First-principles data

With r²SCAN, we obtain for hexagonal AlCuDy in P-62m a superconducting gap Δ neglecting 4f magnetic moments of 0.075 meV, a London penetration depth λL without 4f magnetic moments of 62 nm, a superconducting coherence length without 4f magnetic moments of 810 nm, a Sommerfeld constant γ including the electron-phonon factor (1 + λ) of 6.2 mJ/(K² mol of formula units), a N(EF) for both spins of 0.61 per eV per atom and a plasma frequency of 3.8 eV.